Calculated properties

Calculations on columbite CoNb2O6 with r2SCAN+D4 yield a Co spin magnetic moment m_s of 2.54 μB.
Calculations on the Ge(100)/Zn3P2(001) interface with r2SCAN+rVV10 yield a work of separation W_sep of 1.41 J/m², a shortest distance across the interface of 2.38 Å and an interface dipole potential step ΔV of 0.67 eV.
With DFT (r2SCAN), we obtain for Sc4Au5In (space group P4/mmm) a CIE L* of 76, an a* value of 2, a CIE b* of 9 and a chroma C* of 9.
Calculations on PmScSiO5 (space group P-1) with r2SCAN+rVV10 yield a D_calc of 5.07 g/cm3 and an energy above the convex hull of competing phases of 0 meV per atom.
Calculations on MnPd6Zn (space group P4/mmm) with DFT (r2SCAN) yield a bulk modulus B of 166 GPa.
Calculations on MnNb3Te6 (space group P6322) with r2SCAN+rVV10 yield a Fermi-level density of states g(E_F) in the presence of SOC of 0.44 per eV per atom.
With DFT (r2SCAN), we obtain for Co5Rh (space group C2/m) (remark: metallic, and in good metals electrons carry most of the heat) a Pugh ratio (K/G) of 2.31, a v_l of 5.91 km/s, a transverse sound velocity of 3.10 km/s, a v_m of 3.47 km/s, a T_D of 456 K and a κ_ph,min of 1.3 W/m-K.
With DFT (r2SCAN), we obtain for Sc3Zr3IrTe2 (space group P-62m) an ε_2^inter(0.5 eV) of 61, an ε_2^inter(0.75 eV) of 44, an ε_2^inter(1 eV) of 33, an ε_2^inter(1.25 eV) of 31, an ε_2^inter(1.5 eV) of 22 and an ε_2^inter(2 eV) of 15.
Calculations on a nanosheet of ZrSn2S5Se (space group Cm) (1 ML) with r2SCAN+D3(BJ) yield a cleavage energy of 0.3 J/m².
With r2SCAN+rVV10, we obtain for C2H10N2OS3W (space group P21/c) an electric field gradient V_zz at W of -6.14 ×10²¹ V/m², an asymmetry parameter η of the W EFG tensor of 0.73, an electric field gradient V_zz at O of -1.07 ×10²¹ V/m², an asymmetry parameter η of the O EFG tensor of 0.74, an O NQCC (absolute value) of 0.662 MHz and a highest nuclear quadrupole resonance frequency of oxygen of 0.183 MHz.
With r2SCAN+rVV10, we obtain for KLaMgS3 (space group Pnma) a mean energy of the filled sulfur 3p states measured from the valence band edge of -1.47 eV.
Calculations on NaU3O8 (space group P-62m) with r2SCAN+U shifted to the HSE06 gap yield an ordinary refractive index at 589 nm of 2.22 and a n (E ∥ c, λ = 589 nm) of 2.25.